Computed values

| formula | method | result |
|---|---|---|
| Pnma nickel monosilicide (001) on top of Cmc2_1 disilicon dinitride oxide (110) | r2SCAN+rVV10 | shortest interatomic distance across the interface 1.75 Å; interface dipole barrier -0.180 eV |
| I-4 Zr3Te(100) on top of Fm-3m magnesium oxide (100) | r2SCAN+rVV10 | shortest interatomic distance across the interface 2.22 Å |
| Fm-3m Co2FeGa(100) on top of P4/nmm lead fluorobromide (001) | r2SCAN+rVV10 | shortest interatomic distance across the interface 2.55 Å; interface dipole barrier -0.28 eV |
| Fm-3m ytterbium(110) on top of Pm-3m Sr3BiN(110) | r2SCAN+rVV10 | shortest interatomic distance across the interface 3.37 Å; interface dipole barrier 0.99 eV |
| P2_1/m molybdenum ditelluride (001) on top of Fm-3m magnesium oxide (100) | r2SCAN+rVV10 | shortest interatomic distance across the interface 3.16 Å; interface dipole barrier 0.107 eV |
| R-3m TlBiS2(01-12) on Fd-3m Ge(100) | r2SCAN+rVV10 | shortest interatomic distance across the interface 2.33 Å |
| Pnma palladium monosilicide (111) on top of I-4 boron arsenate (100) | r2SCAN+rVV10 | shortest interatomic distance across the interface 1.60 Å; interface dipole barrier -0.91 eV |
| P6_3/mmc zirconium(10-10) on top of Fm-3m scandium nitride (100) | r2SCAN+rVV10 | shortest interatomic distance across the interface 2.14 Å; interface dipole barrier 0.76 eV |
| Fd-3m LaPt2(110) on top of R-3m strontium cyanamide (01-12) | r2SCAN+rVV10 | shortest interatomic distance across the interface 2.18 Å; interface dipole barrier 1.02 eV |
| Fm-3m aluminum(111) on top of R-3m Bi2GeTe4(0001) | r2SCAN+rVV10 | shortest interatomic distance across the interface 2.87 Å; interface dipole barrier -0.234 eV |
| P6_3mc zinc oxide (0001)A on top of P-6c2 BaTiSi3O9(0001) | r2SCAN+rVV10 | shortest interatomic distance across the interface 1.55 Å; interface dipole barrier 0.17 eV |
| Im-3m K(110) on P63/m PrBr3(10-10) | r2SCAN+rVV10 | shortest interatomic distance across the interface 3.20 Å; interface dipole barrier -1.18 eV |
| P41212 SiO2(100) on Imma Zn2SnO4(010) [spinel (110)] | r2SCAN+rVV10 | shortest interatomic distance across the interface 1.59 Å |
| P6_3/mmc titanium monoselenide (10-10) on top of P6_3/mmc indium monoselenide (0001) | r2SCAN+rVV10 | shortest interatomic distance across the interface 3.38 Å; interface dipole barrier -0.215 eV |
| Fm-3m TiN(100) on P63mc InN(11-20) | r2SCAN+rVV10 | shortest interatomic distance across the interface 1.87 Å; interface dipole barrier -1.61 eV |
| C2/c Pd5B2(100) on top of P4_2/nmc hafnium oxide (100) | r2SCAN+rVV10 | shortest interatomic distance across the interface 2.15 Å; interface dipole barrier 0.50 eV |
| P4_2/nmc hafnium oxide (001) on top of Cmc2_1 strontium bismuth tantalate (100) | r2SCAN+rVV10 | shortest interatomic distance across the interface 2.12 Å |
| I4_1md niobium phosphide (001) on top of Fm-3m neodymium monoselenide (100) | r2SCAN+rVV10 | shortest interatomic distance across the interface 2.61 Å |
| Pm-3m Sc3InN(111) on top of P-3m1 lanthanum oxide (0001) | r2SCAN+rVV10 | shortest interatomic distance across the interface 2.05 Å; interface dipole barrier 2.77 eV |
| P4/nmm NdSF(001) on Fd-3m Si(100), fit 2 | r2SCAN+rVV10 | shortest interatomic distance across the interface 2.28 Å; interface dipole barrier -0.00107 eV |
| Cmcm NbB(010) on I4/mcm Nb5Si3(100) | r2SCAN+rVV10 | shortest interatomic distance across the interface 2.53 Å |
| I4/mcm pentaniobium trisilicide (110) on top of P2_1/m Zn3Mo2O9(001) | r2SCAN+rVV10 | shortest interatomic distance across the interface 1.93 Å |
| P63/mmc NbSe2(0001) on Fm-3m KH(100) | r2SCAN+rVV10 | shortest interatomic distance across the interface 3.32 Å; interface dipole barrier 1.88 eV |
| Fm-3m platinum(110) on top of Pnma calcium titanate (010), coincidence cell 4 | r2SCAN+rVV10 | shortest interatomic distance across the interface 2.06 Å; interface dipole barrier 0.850 eV |